Calculated properties

IrSbAs (space group P21/c) was studied in HSE06 + SOC, where its undoped Seebeck coefficient (best conducting, 600 K) equals 636 μV/K, its undoped Seebeck coefficient (best conducting, 900 K) equals 443 μV/K, its undoped Seebeck coefficient (second, 600 K) equals 416 μV/K, its undoped Seebeck coefficient (second, 900 K) equals 311 μV/K and its undoped Seebeck coefficient (third, 900 K) equals -58 μV/K.

K2RaNb2O7 (space group I4/mmm) was studied in HSE, where its calculated band gap equals 2.69 eV.